Simulation summary

- triclinic KBa6Sr8Gd(O2)16 (space group P1, no. 1): r2SCAN meta-GGA mass per unit volume 5.00 g cm⁻³, energy above the convex hull of competing phases 36 meV atom⁻¹, cohesion energy 4.60 eV atom⁻¹
- tetragonal Ru-Ir-Ni-Al compound RuIrNi3Al5 (space group P4mm, no. 99): r2SCAN meta-GGA mass per unit volume 8.078 g cm⁻³, avg. NN distance rNN 2.515 Å, unit-cell parameter a 2.942 Å, lattice parameter c 14.35 Å, average nearest-neighbor distance at the 14-coordinate Ir site 2.744 Å
- ZrCrAs (space group P-62m): r2SCAN meta-GGA mass per unit volume 7.19 g cm⁻³, energy above the convex hull of competing phases 141 meV atom⁻¹, cohesion energy 4.76 eV atom⁻¹, electronic density of states at the Fermi level N(EF) 0.66 per eV per atom
- tetragonal BeZn4Te5 (beryllium zinc telluride) (space group I-4, no. 82): DFT (PBEsol) mass per unit volume 5.662 g cm⁻³, avg. NN distance rNN 2.531 Å, unit-cell parameter a 9.441 Å, lattice parameter c 5.980 Å, average nearest-neighbor distance at the 4-coordinate Zn site 2.625 Å
- Rh3PdBe3 (space group I4mm): r2SCAN meta-GGA mass per unit volume 9.38 g cm⁻³, energy above the convex hull of competing phases 34 meV atom⁻¹, cohesion energy 5.08 eV atom⁻¹, electronic density of states at the Fermi level N(EF) 0.61 per eV per atom
- amorphous W-B-Co alloy (37 at.% B and 5 at.% Co, balance W): r2SCAN meta-GGA (remark: a learned potential made the glass) dens. 15.6 g cm⁻³
- rock-salt TiN (space group Fm-3m): r2SCAN meta-GGA mass per unit volume 5.42 g cm⁻³, energy above the convex hull of competing phases -66 meV atom⁻¹, cohesion energy 6.67 eV atom⁻¹, electronic density of states at the Fermi level N(EF) 0.41 per eV per atom; vs experimental value: density 5.43 g/cm³ (face-centred cubic), cohesive energy 305 kcal/mol, or 6.61 eV per atom
- Li2Pr2Cu15 (space group R-3m): r2SCAN meta-GGA mass per unit volume 7.77 g cm⁻³, energy above the convex hull of competing phases 7 meV atom⁻¹, electronic density of states at the Fermi level N(EF) 0.60 per eV per atom
- trigonal Ta2Mo3Ni7P11S2 (space group P3m1, no. 156): r2SCAN meta-GGA mass per unit volume 6.93 g cm⁻³, energy above the convex hull of competing phases 18 meV atom⁻¹, cohesion energy 5.01 eV atom⁻¹, electronic density of states at the Fermi level N(EF) 0.34 per eV per atom
- trigonal CuBe4O4F (space group P3m1, no. 156): r²SCAN+U mass per unit volume 3.90 g cm⁻³, energy above the convex hull of competing phases 8 meV atom⁻¹
- orthorhombic ZnBeTe2 (zinc beryllium telluride) (space group Pna21, no. 33): r²SCAN+rVV10 mass per unit volume 5.46 g cm⁻³, energy above the convex hull of competing phases 10 meV atom⁻¹, cohesion energy 3.13 eV atom⁻¹
- palmierite-type Ba3Nb2O8: r2SCAN meta-GGA mass per unit volume 5.32 g cm⁻³, energy above the convex hull of competing phases 24 meV atom⁻¹, cohesion energy 6.37 eV atom⁻¹